| crystal | space group | system | theory | remark | result |
|---|---|---|---|---|---|
| In3VO7 | Cmcm | mobile electrons | HSE06+SOC | - | 900 K Seebeck coefficient when doped to 1e+18 carriers per cubic centimeter -759 μV/K; 900 K Seebeck coefficient when doped to 1e+19 carriers per cubic centimeter -560 μV/K; 900 K Seebeck coefficient when doped to 1e+20 carriers per cubic centimeter -364 μV/K; 900 K Seebeck coefficient when doped to 1e+21 carriers per cubic centimeter -177 μV/K |
| CaCdSnO4 | Imma | - | r2SCAN shifted to the HSE06 gap | - | long-wavelength refractive index 1.88; optical dielectric constant 3.53; index of refraction n for 589 nm light 1.92; long-wavelength refractive-index anisotropy 0.033; birefringence (λ = 589 nm) 0.036; Abbe number (νd) 31 |
| Tl3CuCd2F9 | C2/m | - | HSE06 | - | maximum absolute site-projected moment within Cu spheres 0.83 μB |
| BaAuO2 | P6_3/mmc | - | MACE-MPA-0 (machine-learned potential) | without LO-TO splitting | ω_max(Γ) 650 cm⁻¹ |
| 1T-titanium(IV) sulfide | - | - | HSE06+SOC | - | intrinsic σ/τ at 300 K 5.5e-05 ×10¹⁸ per Ω m s; intrinsic σ/τ at 600 K 0.043 ×10¹⁸ per Ω m s; intrinsic σ/τ at 900 K 0.53 ×10¹⁸ per Ω m s |
| TiNiCo5 | P4/mmm | - | PBEsol | without LO-TO splitting | ω_max(Γ) 299 cm⁻¹ |
| SrMg3In9 | C2/m | - | r2SCAN | - | Sr 4d partial density of states at the Fermi level per eV per Sr atom 0.33; In 5s partial density of states at the Fermi level per eV per In atom 0.13; In 5p partial density of states at the Fermi level per eV per In atom 0.33 |
| ZrTiC | C2/m | - | r2SCAN | - | 4d orbital population per Zr atom (occupied states) 3.0; occupied Zr 4d band center relative to the Fermi level -2.27 eV; 3d orbital population per Ti atom (occupied states) 2.7; occupied Ti 3d band center relative to the Fermi level -2.05 eV; 2p orbital population per C atom (occupied states) 3.3; occupied C 2p band center relative to the Fermi level -3.49 eV |
| C1−xSnx (x = 0.033) | Fd-3m | chemically disordered alloy | r2SCAN | - | ΔH_mix 398.6 meV per atom; regular-solution coefficient of the mixing energy 12.371 eV per shared site; density ρ 4.16 g/cc; relative volume of mixing ΔV_mix/V_Vegard 1.5 % |
| ScFeGa5 | P4/mmm | - | r2SCAN | - | shear modulus G 55 GPa; E 137 GPa |
| BaFeIrAs2 | I-4m2 | - | r2SCAN | - | magnetic moment per atom 0.00 μB per atom |
| Pd4Ag3Te | I4/mmm | - | r2SCAN | - | Pd 4d partial density of states at the Fermi level per eV per Pd atom 0.39; Ag 4d partial density of states at the Fermi level per eV per Ag atom 0.060; Te 5s partial density of states at the Fermi level per eV per Te atom 0.14; Te 5p partial density of states at the Fermi level per eV per Te atom 0.71 |
| La2MgRuC | P4/mmm | - | r2SCAN | - | maximum ρλ over the transport axes 21.0 ×10⁻¹⁶ Ω m² |
| Bi6TiO8(PO4)2 | C2 | - | r2SCAN with independent particles and HSE06's gap | - | Abbe number (νd) 27.2; spread in the absorption edge across light polarizations 0.48 eV; high-frequency dielectric constant ε∞ in the independent-particle approximation 4.52; photovoltaic efficiency limit for an absorber thickness of 500 nm 0.0 %; optical absorption coefficient α at 589 nm 0.00 per μm |
| boron nitride | Fmm2 | - | r2SCAN+D3 | - | exfoliation energy 21.5 meV Å⁻² |
| GaAsSe4 | P-42c | - | HSE06+D3 | without LO-TO splitting | ω_max(Γ) 331 cm⁻¹ |